Computed values

rhombohedral Sc4HfN4 [R-3m] by DFT-r2SCAN → average volume per atom 12.9 A^3/atom
tetragonal Ta4SiP [P4/mcc] by DFT-r2SCAN → lightness in the CIE L*a*b* color space 77, CIELAB a* -1, color parameter b* 0.00, CIELAB chroma C* 1
tetragonal SrPtZn [P4/nmm] by DFT-r2SCAN → average net Bader charge per Sr atom 1.35 e, average net Bader charge per Pt atom -1.65 e, average net Bader charge per Zn atom 0.30 e
LiInMo3O8 [P3m1] by r²SCAN+U → per-axis rms displacement of Li atoms from equilibrium at 298 K 0.097 Å, per-axis rms displacement of In atoms from equilibrium at 298 K 0.059 Å, per-axis rms displacement of Mo atoms from equilibrium at 298 K 0.052 Å, per-axis rms displacement of O atoms from equilibrium at 298 K 0.069 Å
orthorhombic KPu2Cl7 [Cmmm] by r²SCAN+rVV10 → Pu-site μ_spin magnitude (incl. SOC) 4.52 μB
BaZrO3 [R-3c], interstitial O, in the growth that favours it most by r²SCAN with HSE06 band edges (remark: further charges may be stable) → defect formation enthalpy with the Fermi energy at midgap 2.08 eV
cubic Ba2LaAsO6 [Fm-3m], 300 K by DFT-r2SCAN → percentage ratio of third-order to harmonic forces under classical thermal sampling 12, percent 4-phonon contribution to τ⁻¹ of heat-carrying phonons 19, percentage of lattice thermal conductivity from wave-like tunnelling 7
kesterite Cu2ZnGeS4, point defect Sb_{Ge} by r²SCAN with HSE06 band edges → emission bandwidth at 300 K for electron capture by a center of charge +1 0.30 eV
tetragonal GdBiV2O8 [I-4m2] by DFT-r2SCAN → E_above_hull 2 meV/atom, atomization energy per atom 5.88 eV/atom, mass per unit volume 5.88 g cm⁻³, DFT+SOC formation energy -2.633 eV/atom
hexagonal Sc3NiPd2Sn3 [P-62m] by DFT-r2SCAN → bare plasma frequency ωpl 3.08 eV, root mean square (RMS) electron velocity on the Fermi surface 5.21 ×10⁵ m/s, figure of merit ρ0λ 27.7 ×10⁻¹⁶ Ω m², ωp,min 1.35 eV, largest principal plasma frequency 4.98 eV, ρλ along the most favorable axis 11.1 ×10⁻¹⁶ Ω m²
trigonal Tl2LiMnH6 [P-3m1], P = 6 GPa by MACE-MPA-0 (machine-learned potential) → average volume per atom 10.3 A^3/atom
o'-P2O5 by r²SCAN+rVV10 → average frequency weighted by the P partial VDOS 635 cm-1, average frequency weighted by the O partial VDOS 553 cm-1
cubic Ac2MgRuO6 [Fm-3m] by DFT-r2SCAN → Ru-site μ_spin magnitude (incl. SOC) 1.11 μB, net spin moment with SOC 1.99 μB per formula unit
tetragonal Y2MgRh5B2 [P4/mbm] by DFT-r2SCAN → distance between the nearest rhodium and boron atoms 2.21 Å, distance between the nearest yttrium and boron atoms 2.73 Å, distance between the nearest magnesium and rhodium atoms 2.76 Å
tetragonal Li2CaZrF8 [I-4] by DFT-HSE06 → calculated energy gap 8.55 eV
MgO [Fm-3m], Na on Mg's site by PBE0 → E(1-/0) - E_VBM 0.64 eV
rhombohedral AgAl7 [R-3m] by DFT-r2SCAN → Fermi-level DOS projected onto Ag 4d orbitals (per eV per Ag atom) 0.055, Fermi-level DOS projected onto Al 3p orbitals (per eV per Al atom) 0.24
V2O3(SeO4)2 [C2/c] by DFT-r2SCAN → E_above_hull 28 meV/atom, atomization energy per atom 4.47 eV/atom, mass per unit volume 3.70 g cm⁻³
tetragonal Ca3ScIn12 [P4/mmm] by DFT-r2SCAN → average Bader volume per Ca atom 14.4 Å³, average Bader volume per Sc atom 13.7 Å³, average Bader volume per In atom 28.4 Å³
tetragonal MgCo4Sn6 [I-42m] by DFT-r2SCAN → ħω_p (intraband, unscreened) 2.79 eV, lowest unscreened intraband plasma energy over electric-field directions 2.24 eV, position of the lowest plasmon resonance 15.10 eV, solar absorptance αs (opaque) 52 %, VLT (10 nm film) 21 %, hyperbolic bandwidth 0.00 eV
orthorhombic ScNb3C4 [Cmmm] by DFT-r2SCAN → volume-normalized absorption cross section of a small nanosphere in water (400–700 nm) 12 μm²/μm³, volume-normalized absorption cross section of a small nanosphere in water (700–1350 nm) 11 μm²/μm³
orthorhombic ordered In0.5Al0.5BP2 [Pmm2], P = 10 GPa by DFT-HSE06 → lowest zone-center optical phonon frequency (negative if imaginary) 83.97 cm-1
Mg3Rh2Cu [Cmmm] by DFT-HSE06 → lowest zone-center optical phonon frequency (negative if imaginary) 82.14 cm-1
trigonal SrBr2·6H2O [P321] by r²SCAN+rVV10 → band-gap shift per unit pressure 101 meV/GPa, calculated volumetric deformation potential of the energy gap -2.34 eV, calculated change in the smallest direct energy gap per unit volumetric strain -2.34 eV, incompressibility K 23.2 GPa